{"compound": "Y3MgC", "space_group": "Pm-3m", "method": "r2SCAN meta-GGA", "average Bader volume per Y atom [Å³]": 20.5, "average Bader volume per Mg atom [Å³]": 41.0, "average Bader volume per C atom [Å³]": 21.9}